Computed values

formula	symmetry	system	theory	remark	result
tetragonal Ga9YZr2	P4/mmm	neutral missing Zr atom, periodic cell with 24 atoms	BEEF-vdW	doubtful	density of states within about 0.4 eV of the Fermi energy 0.386 states/eV per atom
LiLa2AuO2Se2	P-4m2	+2.4% biaxial strain in the (001) plane	DFT-r2SCAN	-	V/N 19.7 A^3/atom
triclinic C13H7ClF3NO2S	P-1	-	DFT-HSE06	-	calculated E_gap 2.95 eV
hexagonal In2MnZr6	P-62m	-	DFT-HSE06	-	calculated E_gap 0.00 eV
orthorhombic AuCu4Ge	Imma	-	DFT-r2SCAN	-	occupation n_3d per Cu atom 9.8; centroid of the occupied Cu 3d PDOS (E_F = 0) -3.05 eV; occupation n_5d per Au atom 9.7; centroid of the occupied Au 5d PDOS (E_F = 0) -4.85 eV; occupation n_4s per Ge atom 1.7; centroid of the occupied Ge 4s PDOS (E_F = 0) -8.57 eV
rhombohedral La6PtRh2Ru	R3	-	DFT-r2SCAN	-	elastic constant C15 -2.3 GPa
tetragonal AlReSi	P4/nmm	-	DFT-PBEsol	-	a-axis lattice constant 3.167 Å; c 8.039 Å; density 9.937 g/cm³; mean NN distance 2.562 Å
tetragonal Pt3Rh2	I4/mmm	-	DFT-r2SCAN	-	Curie–Weiss temperature 349 K
Cu2MoTe5	P1	-	r2SCAN+rVV10	-	density 6.74 g/cm³; E_hull (compound itself excluded from the hull) 86 meV atom⁻¹; cohesive energy of the solid 3.41 eV/atom; density of states at the Fermi level 0.26 per eV per atom
RbPbInCl4	I4mm	-	r2SCAN+rVV10	-	hole eff. mass (ab plane) 0.26 m_0
cubic ReTa3	Fm-3m	(3 3 1) slab	DFT-r2SCAN	-	E_vac − E_F 4.27 eV
monoclinic Bi6Ca2Sn	C2/m	-	r2SCAN+rVV10	-	occupation n_6p per Bi atom 3.4; centroid of the occupied Bi 6p PDOS (E_F = 0) -2.40 eV